First-principles data

Mg2BN2Br in C2/c, #15
functional: r2SCAN
elastic constant (C46): -2.2 GPa

Ag(110) [Fm-3m]/LiB3O5(100) [Pna2_1]
functional: r2SCAN+rVV10
shortest distance across: 2.40 Å
interface dipole: 0.704 eV

TlPbO(AsO4) in C2/c
functional: r2SCAN
field gradient Vzz (Tl): -51.3 ×10²¹ V/m²
field gradient's asymmetry (Tl): 0.25
field gradient Vzz (Pb): -25.7 ×10²¹ V/m²
field gradient's asymmetry (Pb): 0.62
field gradient Vzz (As): 2.93 ×10²¹ V/m²
field gradient's asymmetry (As): 0.85

NdZn2 in Imma, #74
functional: r2SCAN
colour CIELAB (L*): 78
colour CIELAB (a*): 3
colour CIELAB (b*): 7
colour CIELAB (C*): 8

Sc5HfZr2 in Pbam, #55
functional: r2SCAN
states at the Fermi level: 1.34 per eV per atom

kyanite (Al2SiO5) in P-1, #2, Si-on-Al antisite (SiAl), site 2i at 0.04 0.32 0.3
functional: r2SCAN with HSE06 band edges
unpaired electrons (charge +1): 0.00
unpaired electrons (charge 0): 1
unpaired electrons (charge -1): 0.00

MgPd9Ga2 in P4/mmm
functional: r2SCAN
resistivity times mean free path along worst axis: 11.8 ×10⁻¹⁶ Ω m²

BaS3 (barium trisulfide) in P-42_1m, #113, substitutional Se on the S site (SeS), site 2c at 0 0.5 0.21
functional: r2SCAN+rVV10 with HSE06 band edges
remark: further charges may be stable
transition level above valence band (+1/0): 0.10 eV
transition level below conduction band (+1/0): 2.37 eV